First-principles data

Task: estimate the PBEsol, with HSE06's band energies result for MgZnS2 (space group P-4m2).
Answer: acoustic-phonon resistivity share ρac/ρ for electrons (nearest 5%) 5 %, electron transport lifetime τtr 42 fs, μn from full matrix elements, maximum over axes 300 cm2/V·s, absolute value of the Seebeck coefficient S at n = 10¹⁸ cm⁻³ (n-type, same model) 260 μV K⁻¹, m*_DOS (electrons, HSE06 bands) 0.24 mₑ and in-plane (basal) mobility of electrons in a uniaxial crystal 300 cm2/V·s

Task: estimate the PBEsol, with HSE06's band energies result for tetragonal PbO.
Answer: acoustic-phonon resistivity share ρac/ρ for electrons (nearest 5%) 10 %, electron transport lifetime τtr 33 fs, μn from full matrix elements, maximum over axes 160 cm2/V·s, absolute value of the Seebeck coefficient S at n = 10¹⁸ cm⁻³ (n-type, same model) 370 μV K⁻¹, m*_DOS (electrons, HSE06 bands) 0.59 mₑ and acoustic-phonon contribution to the hole resistivity, to the nearest 5% 15 %